- SrCaMnTiO$_6$ (P2$_1$): r2SCAN+U pressure derivative of the band gap 33.6 meV/GPa, calculated ∂E$_g$/∂(ln V) -6.40 eV, calculated dE_g^dir/d ln V -6.40 eV, fractional change in magnetic moment per fractional change in volume 0.46, bulk modulus B 191 GPa
- CsK$_2$Au$_3$Bi$_2$ (R$\bar{3}$m): r2SCAN+rVV10 pressure derivative of the band gap -102 meV/GPa, calculated ∂E$_g$/∂(ln V) 2.30 eV, bulk modulus B 22.5 GPa
- Ca$_3$Ga$_3$NbSi$_2$O$_{14}$ (calcium niobium gallium silicate) (P321): r2SCAN pressure derivative of the band gap 19.2 meV/GPa, calculated ∂E$_g$/∂(ln V) -2.11 eV, calculated dE_g^dir/d ln V -1.20 eV, bulk modulus B 110 GPa
- ordered W$_{0.25}$Mo$_{0.75}$SeS (P$\bar{6}$m2): r2SCAN+rVV10 pressure derivative of the band gap -18.3 meV/GPa, calculated ∂E$_g$/∂(ln V) 0.73 eV, calculated dE_g^dir/d ln V -2.06 eV, bulk modulus B 40.1 GPa
- AuSiAs (C2): r2SCAN pressure derivative of the band gap 25.3 meV/GPa, calculated ∂E$_g$/∂(ln V) -1.84 eV, calculated dE_g^dir/d ln V 1.24 eV, bulk modulus B 72.5 GPa
- ZnMnSnO$_4$ (Imma): r2SCAN+U pressure derivative of the band gap 5.1 meV/GPa, calculated ∂E$_g$/∂(ln V) -0.77 eV, calculated dE_g^dir/d ln V -0.74 eV, fractional change in magnetic moment per fractional change in volume 0.08, bulk modulus B 150 GPa
- Sr$_3$Mn$_2$Cu$_2$As$_4$ (P$\bar{3}$m1): r2SCAN pressure derivative of the band gap -34.0 meV/GPa, calculated ∂E$_g$/∂(ln V) 2.04 eV, calculated dE_g^dir/d ln V -4.76 eV, fractional change in magnetic moment per fractional change in volume 0.24, bulk modulus B 60.0 GPa
- Ba$_2$ZnHfS$_5$ (Cmc2$_1$): r2SCAN+rVV10 pressure derivative of the band gap -44.9 meV/GPa, calculated ∂E$_g$/∂(ln V) 2.28 eV, calculated dE_g^dir/d ln V 1.90 eV, bulk modulus B 50.8 GPa